First-principles data

Q: What does r²SCAN+rVV10 give for triclinic ZrTe4Cl6 in P-1, #2?
A: The zirconium 4d occupation number per atom is 2.4, the tellurium 5s occupation number per atom is 1.9, the occupied Te 5s band center relative to the valence band maximum is -10.56 eV, the tellurium 5p occupation number per atom is 3.7, the occupied Te 5p band center relative to the valence band maximum is -2.33 eV and the chlorine 3p occupation number per atom is 5.5.

Q: What does r²SCAN+U give for BaSr4Fe5O15 in P4/mmm?
A: The mean on-site force constant Φ_ii of Ba is 153 N/m, the mean on-site force constant Φ_ii of Sr is 100 N/m, the mean on-site force constant Φ_ii of Fe is 269 N/m and the mean on-site force constant Φ_ii of O is 110 N/m.

Task: estimate the r2SCAN meta-GGA result for tetragonal In4Pd5Mg in P4/mmm, #123.
Answer: bulk modulus B 127 GPa

Q: What does r²SCAN+U give for orthorhombic MnFeF5·2H2O in Imma, #74?
A: The bulk modulus divided by modulus of rigidity is 1.97, the P-wave velocity V_P is 5.72 km s⁻¹, the transverse sound velocity is 3.15 km s⁻¹, the mean acoustic wave velocity is 3.51 km s⁻¹, the T_Debye is 476 K and the κ_ph,min is 1.4 W m⁻¹ K⁻¹.